compound & symmetry & functional & result \\
\hline
MnSi2 & Fm-3m & SevenNet-l3i5 (machine-learned potential) & cell volume 167.5 Å³; number of formula units Z 4 \\
MgBePb2P2As2 & P1 & DFT-PBEsol & conventional cell volume (8 atoms) 195.5 Å³ \\
Ti3NiSi8 & Cmmm & DFT-PBEsol & unit cell volume (24 atoms) 366.8 Å³; volume per atom 15.28 Å³ \\
KWN2F & P4/mmm & PET-MAD-S 1.6 (machine-learned potential) & unit cell volume (Z = 1) 65.87 Å³ \\